Calculated properties

| formula | space group | system | method | work function [eV] |
|---|---|---|---|---|
| orthorhombic La2Au | Pnma | (001) facet, 9.4 Å film | SG4 | 2.43 |
| tetragonal Ti2CoPd | P4/mmm | (102) facet, Ti2CoPd-terminated, with Ti2CoPd beneath | r2SCAN | 4.04 |
| trigonal LuScTe2 | P-3m1 | (10-10) facet | r2SCAN+rVV10 | 3.64 |
| rhombohedral CaPtAl2 | R3m | (11-20) facet, 6.5 Å film | r2SCAN | 3.58 |
| hexagonal MnPtGa | - | (10-13) facet | r2SCAN | 4.31 |
| D8m pentatungsten trisilicide | - | (321) facet | r2SCAN | 4.45 |
| MnZr2Se4 | C2/m | (201) surface, ending in Mn0.5Se0.5 (out of MnSe2) over half a plane of Zr, half a plane of Se, half a plane of Se, half a plane of Zr, Mn0.5Se1.5 (out of MnSe2) and Zr | r2SCAN | 3.91 |
| Ca5Ni15B4 | P63/mmc | (10-11) surface, ending in 3 Ni over Ca | r2SCAN | 3.68 |